Compound; Symmetry; Functional; Stabilisation energy of spiral magnetic order with respect to the lowest-energy collinear order [meV per magnetic atom]; Twist rate of the spin spiral [° per nm]; Spin-spiral turn angle between the closest neighbors that turn, measured from collinear alignment [degrees]; Fraction of the spin-twist energy cost canceled by competing exchange interactions [%]
orthorhombic Sr₂Ru₂O₇; Ima2; r²SCAN; 0.0; 0; 0.00; 45